Calculated properties

| Compound | Symmetry | Functional | Result |
|---|---|---|---|
| CuInZrSe$_{2}$S | Cmcm, no. 63 | r2SCAN meta-GGA | unsigned quadrupole coupling constant (QCC) of In 20.1 MHz; maximum indium nuclear quadrupole resonance (NQR) frequency 3.29 MHz; principal component of the electric field gradient at the zirconium site -2.26 ×10²¹ V/m²; η$_{Q}$(Zr) 0.38; unsigned quadrupole coupling constant (QCC) of Zr 9.63 MHz; maximum zirconium nuclear quadrupole resonance (NQR) frequency 2.81 MHz |
| ZnIn | P21/m | r2SCAN meta-GGA | unsigned quadrupole coupling constant (QCC) of In 164 MHz; maximum indium nuclear quadrupole resonance (NQR) frequency 26.6 MHz |
| LaZn2GaGe | Imm2 | r2SCAN meta-GGA | unsigned quadrupole coupling constant (QCC) of Ga 26.7 MHz; maximum gallium nuclear quadrupole resonance (NQR) frequency 13.9 MHz; principal component of the electric field gradient at the germanium site -3.68 ×10²¹ V/m²; η$_{Q}$(Ge) 0.39; unsigned quadrupole coupling constant (QCC) of Ge 17.4 MHz; maximum germanium nuclear quadrupole resonance (NQR) frequency 2.87 MHz |
| Tl$_{5}$SbSe$_{4}$Cl$_{2}$ | Amm2, no. 38 | r2SCAN+rVV10 | unsigned quadrupole coupling constant (QCC) of Cl 4.28 MHz; maximum chlorine nuclear quadrupole resonance (NQR) frequency 2.14 MHz |
| V$_{2}$MnIr$_{2}$CuGa$_{2}$ | P-4m2, no. 115 | r2SCAN meta-GGA | unsigned quadrupole coupling constant (QCC) of Mn 0.948 MHz; maximum manganese nuclear quadrupole resonance (NQR) frequency 0.284 MHz; principal component of the electric field gradient at the copper site -0.62 ×10²¹ V/m²; η$_{Q}$(Cu) 0.00; unsigned quadrupole coupling constant (QCC) of Cu 3.31 MHz; maximum copper nuclear quadrupole resonance (NQR) frequency 1.65 MHz |
| NbHSeS | R3m | r2SCAN+rVV10 | unsigned quadrupole coupling constant (QCC) of H 0.056 MHz; maximum hydrogen nuclear quadrupole resonance (NQR) frequency 0.042 MHz; principal component of the electric field gradient at the selenium site -3.43 ×10²¹ V/m²; η$_{Q}$(Se) 0.00; principal component of the electric field gradient at the sulfur site -2.26 ×10²¹ V/m²; η$_{Q}$(S) 0.00 |
| NaCu2TeCl8 | P-1 | r2SCAN+U+rVV10 | unsigned quadrupole coupling constant (QCC) of Cu 42.7 MHz; maximum copper nuclear quadrupole resonance (NQR) frequency 22.1 MHz; principal component of the electric field gradient at the tellurium site -8.38 ×10²¹ V/m²; η$_{Q}$(Te) 0.78 |
| chalcopyrite CdSiAs$_{2}$ | - | r2SCAN meta-GGA | unsigned quadrupole coupling constant (QCC) of As 100 MHz; maximum arsenic nuclear quadrupole resonance (NQR) frequency 55.1 MHz |
| Ti3Ru2Pd | P4/mmm | r2SCAN meta-GGA | unsigned quadrupole coupling constant (QCC) of Pd 30.8 MHz; maximum palladium nuclear quadrupole resonance (NQR) frequency 9.25 MHz |
| Na$_{2}$HgGaF$_{8}$ | Cmmm, no. 65 | r2SCAN meta-GGA | unsigned quadrupole coupling constant (QCC) of Ga 33.7 MHz; maximum gallium nuclear quadrupole resonance (NQR) frequency 17.5 MHz |
| C$_{15}$H$_{11}$CrNO$_{3}$ | P-1, no. 2 | r2SCAN+rVV10 | unsigned quadrupole coupling constant (QCC) of Cr 12.5 MHz; maximum chromium nuclear quadrupole resonance (NQR) frequency 6.26 MHz |
| Ag$_{2}$ZnZr$_{2}$F$_{14}$ | C2/m, no. 12 | r2SCAN meta-GGA | unsigned quadrupole coupling constant (QCC) of Zn 4.53 MHz; maximum zinc nuclear quadrupole resonance (NQR) frequency 1.24 MHz |
| ThZn$_{3}$Ga | I4mm, no. 107 | r2SCAN meta-GGA | unsigned quadrupole coupling constant (QCC) of Ga 9.14 MHz; maximum gallium nuclear quadrupole resonance (NQR) frequency 4.57 MHz |
| Ca$_{2}$AuBi | P4/mmm, no. 123 | r2SCAN+rVV10 | unsigned quadrupole coupling constant (QCC) of Bi 176 MHz; maximum bismuth nuclear quadrupole resonance (NQR) frequency 29.4 MHz |
| BaMgF4 | Cmcm | r2SCAN meta-GGA | unsigned quadrupole coupling constant (QCC) of Mg 8.16 MHz; maximum magnesium nuclear quadrupole resonance (NQR) frequency 2.41 MHz |
| Ca$_{2}$PdGa$_{3}$ | P6$_{3}$/mmc, no. 194 | r2SCAN meta-GGA | unsigned quadrupole coupling constant (QCC) of Pd 20.6 MHz; maximum palladium nuclear quadrupole resonance (NQR) frequency 6.19 MHz; principal component of the electric field gradient at the gallium site -5.54 ×10²¹ V/m²; η$_{Q}$(Ga) 0.54; unsigned quadrupole coupling constant (QCC) of Ga 22.9 MHz; maximum gallium nuclear quadrupole resonance (NQR) frequency 12.0 MHz |
| CaAgBiCl6 | P-31c | r2SCAN+rVV10 | unsigned quadrupole coupling constant (QCC) of Cl 18.8 MHz; maximum chlorine nuclear quadrupole resonance (NQR) frequency 10.3 MHz |
| LaCrF$_{7}$ | P2$_{1}$/c, no. 14 | r2SCAN+U | unsigned quadrupole coupling constant (QCC) of Cr 40.4 MHz; maximum chromium nuclear quadrupole resonance (NQR) frequency 20.2 MHz |
| CaAu$_{3}$Ga | Pa-3, no. 205 | r2SCAN meta-GGA | unsigned quadrupole coupling constant (QCC) of Ga 26.3 MHz; maximum gallium nuclear quadrupole resonance (NQR) frequency 13.1 MHz |
| MnPt$_{7}$Sb$_{2}$ | I4/mmm, no. 139 | r2SCAN meta-GGA | unsigned quadrupole coupling constant (QCC) of Sb 55.4 MHz; maximum antimony nuclear quadrupole resonance (NQR) frequency 16.6 MHz |
| Ta4CoAs | P4/mcc | r2SCAN meta-GGA | unsigned quadrupole coupling constant (QCC) of Co 58.3 MHz; maximum cobalt nuclear quadrupole resonance (NQR) frequency 12.5 MHz; principal component of the electric field gradient at the arsenic site 15.6 ×10²¹ V/m²; η$_{Q}$(As) 0.00; unsigned quadrupole coupling constant (QCC) of As 117 MHz; maximum arsenic nuclear quadrupole resonance (NQR) frequency 58.7 MHz |
| LaPdAl | Pnma, no. 62 | r2SCAN meta-GGA | unsigned quadrupole coupling constant (QCC) of Pd 267 MHz; maximum palladium nuclear quadrupole resonance (NQR) frequency 80.1 MHz; principal component of the electric field gradient at the aluminum site -1.39 ×10²¹ V/m²; η$_{Q}$(Al) 0.44; unsigned quadrupole coupling constant (QCC) of Al 4.92 MHz; maximum aluminum nuclear quadrupole resonance (NQR) frequency 1.43 MHz |
| C$_{6}$H$_{6}$Br$_{2}$Cl$_{2}$CuN$_{4}$ | C2/c, no. 15 | r2SCAN+rVV10 | unsigned quadrupole coupling constant (QCC) of Br 192 MHz; maximum bromine nuclear quadrupole resonance (NQR) frequency 99.1 MHz; principal component of the electric field gradient at the chlorine site 37.9 ×10²¹ V/m²; η$_{Q}$(Cl) 0.07; unsigned quadrupole coupling constant (QCC) of Cl 74.9 MHz; maximum chlorine nuclear quadrupole resonance (NQR) frequency 37.5 MHz |
| RbScCr2O8 | P-3m1 | r2SCAN meta-GGA | unsigned quadrupole coupling constant (QCC) of Sc 5.81 MHz; maximum scandium nuclear quadrupole resonance (NQR) frequency 1.25 MHz; principal component of the electric field gradient at the chromium site -0.27 ×10²¹ V/m²; η$_{Q}$(Cr) 0.00; unsigned quadrupole coupling constant (QCC) of Cr 0.996 MHz; maximum chromium nuclear quadrupole resonance (NQR) frequency 0.498 MHz |